Simulation summary

ordered ZnGa1.75Al0.25 [P-3m1, No. 164] | r²SCAN | field gradient Vzz (Al): -1.99 ×10²¹ V/m² | field gradient's asymmetry (Al): 0.00 | quadrupole coupling size (Al): 7.04 MHz | highest NQR line (Al): 2.11 MHz
hafnium iron germanide (HfFeGe2) [P4/nmm, No. 129] | r²SCAN | field gradient Vzz (Hf): -3.89 ×10²¹ V/m² | field gradient's asymmetry (Hf): 0.00 | quadrupole coupling size (Hf): 317 MHz | highest NQR line (Hf): 67.9 MHz | field gradient Vzz (Fe): 3.28 ×10²¹ V/m² | field gradient's asymmetry (Fe): 0.00
lanthanum nickel hafnium nitride (LaNiHf2N4) [Cmcm, No. 63] | r²SCAN | field gradient Vzz (La): -11.3 ×10²¹ V/m² | field gradient's asymmetry (La): 0.54 | quadrupole coupling size (La): 56.2 MHz | highest NQR line (La): 11.7 MHz | field gradient Vzz (Ni): -4.05 ×10²¹ V/m² | field gradient's asymmetry (Ni): 0.41
Nb-Ni-Zn compound NbNi12Zn3 [P4/mmm, No. 123] | r²SCAN | field gradient Vzz (Nb): 0.66 ×10²¹ V/m² | field gradient's asymmetry (Nb): 0.00 | quadrupole coupling size (Nb): 5.11 MHz | highest NQR line (Nb): 0.852 MHz
strontium calcium plutonium telluride (SrCa2PuTe4) [P2/m, No. 10] | r²SCAN+rVV10 | field gradient Vzz (Sr): -0.34 ×10²¹ V/m² | field gradient's asymmetry (Sr): 0.02 | quadrupole coupling size (Sr): 2.48 MHz | highest NQR line (Sr): 0.413 MHz
Nb4V2C3P3 [C2/c, No. 15] | r²SCAN | field gradient Vzz (V): 1.01 ×10²¹ V/m² | field gradient's asymmetry (V): 0.83 | quadrupole coupling size (V): 1.26 MHz | highest NQR line (V): 0.251 MHz
ordered Cs0.75Rb0.25Br [Cmmm, No. 65] | r²SCAN+rVV10 | field gradient Vzz (Rb): 0.48 ×10²¹ V/m² | field gradient's asymmetry (Rb): 0.75 | quadrupole coupling size (Rb): 1.53 MHz | highest NQR line (Rb): 0.836 MHz
ZrSe3 [P21/m] | r²SCAN+rVV10 | field gradient Vzz (Zr): 0.74 ×10²¹ V/m² | field gradient's asymmetry (Zr): 0.74 | quadrupole coupling size (Zr): 3.17 MHz | highest NQR line (Zr): 0.874 MHz
sodium silver copper fluoride (NaAgCuF6) [P42nm, No. 102] | r²SCAN+U | field gradient Vzz (Cu): -2.19 ×10²¹ V/m² | field gradient's asymmetry (Cu): 0.59 | quadrupole coupling size (Cu): 11.6 MHz | highest NQR line (Cu): 6.15 MHz
potassium lead beryllium fluoride (K2PbBe2F8) [R-3m, No. 166] | r²SCAN | field gradient Vzz (K): -1.51 ×10²¹ V/m² | field gradient's asymmetry (K): 0.00 | quadrupole coupling size (K): 2.20 MHz | highest NQR line (K): 1.10 MHz | field gradient Vzz (Pb): -17.4 ×10²¹ V/m² | field gradient's asymmetry (Pb): 0.00
Sr-Mg-In compound SrMgIn [Pnma, No. 62] | r²SCAN | field gradient Vzz (Sr): 2.58 ×10²¹ V/m² | field gradient's asymmetry (Sr): 0.29 | quadrupole coupling size (Sr): 19.0 MHz | highest NQR line (Sr): 3.15 MHz | field gradient Vzz (Mg): 0.55 ×10²¹ V/m² | field gradient's asymmetry (Mg): 0.19
Zr-Co-Ag compound Zr4CoAg [P4/mcc, No. 124] | r²SCAN | field gradient Vzz (Zr): 7.12 ×10²¹ V/m² | field gradient's asymmetry (Zr): 0.60 | quadrupole coupling size (Zr): 30.3 MHz | highest NQR line (Zr): 8.57 MHz | field gradient Vzz (Co): -0.41 ×10²¹ V/m² | field gradient's asymmetry (Co): 0.00